First-principles data

## GdI2 (#160)
r2SCAN+rVV10 results
magnetic moment per formula unit: 8.00 μB